- amorphous Se0.36S0.35Sb0.15Ge0.14: r2SCAN with HSE06's shift (remark: a learned potential made the glass) real part of the refractive index at 1550 nm 2.548
- amorphous Te0.63Ge0.19Se0.18: r2SCAN with HSE06's shift (remark: a learned potential made the glass) real part of the refractive index at 1550 nm 3.927
- amorphous Ge0.4Te0.38Se0.22: r2SCAN with HSE06's shift (remark: a learned potential made the glass) real part of the refractive index at 1550 nm 3.895
- amorphous Te0.51Ge0.49: r2SCAN with HSE06's shift (remark: a learned potential made the glass) real part of the refractive index at 1550 nm 4.730
- amorphous Ge31S36Se33: r2SCAN with HSE06's shift (remark: a learned potential made the glass) real part of the refractive index at 1550 nm 2.208
- amorphous Te0.71Ag0.18Se0.11: r2SCAN with HSE06's shift (remark: a learned potential made the glass) real part of the refractive index at 1550 nm 5.203
- amorphous Se0.5As0.3Sb0.15Ga0.05: r2SCAN with HSE06's shift (remark: a learned potential made the glass) real part of the refractive index at 1550 nm 3.132
- amorphous Se0.37Ge0.29Sb0.24Te0.1: r2SCAN with HSE06's shift (remark: a learned potential made the glass) real part of the refractive index at 1550 nm 4.113
- amorphous Sb31As12Se52Te5: r2SCAN with HSE06's shift (remark: a learned potential made the glass) real part of the refractive index at 1550 nm 3.303
- amorphous Sb0.53Te0.47: r2SCAN with HSE06's shift (remark: a learned potential made the glass) real part of the refractive index at 1550 nm 5.468
- amorphous Te0.75Sb0.18Ge0.07: r2SCAN with HSE06's shift (remark: a learned potential made the glass) real part of the refractive index at 1550 nm 5.006
- amorphous Sb0.48Te0.37Si0.15: r2SCAN with HSE06's shift (remark: a learned potential made the glass) real part of the refractive index at 1550 nm 5.024
- amorphous Sb37Ge21Te42: r2SCAN with HSE06's shift (remark: a learned potential made the glass) real part of the refractive index at 1550 nm 5.275
- amorphous Se0.72Ge0.23Ga0.05: r2SCAN with HSE06's shift (remark: a learned potential made the glass) real part of the refractive index at 1550 nm 2.429
- amorphous Te0.72Ge0.12Sb0.11Se0.05: r2SCAN with HSE06's shift (remark: a learned potential made the glass) real part of the refractive index at 1550 nm 4.672
- amorphous Te0.7Sb0.18Si0.07Se0.05: r2SCAN with HSE06's shift (remark: a learned potential made the glass) real part of the refractive index at 1550 nm 4.588
- amorphous Ge23In10Te67: r2SCAN with HSE06's shift (remark: a learned potential made the glass) real part of the refractive index at 1550 nm 4.480
- amorphous Sb0.4Te0.26Ga0.24Se0.1: r2SCAN with HSE06's shift (remark: a learned potential made the glass) real part of the refractive index at 1550 nm 4.501
- amorphous Sb0.5S0.21As0.2Te0.09: r2SCAN with HSE06's shift (remark: a learned potential made the glass) real part of the refractive index at 1550 nm 4.554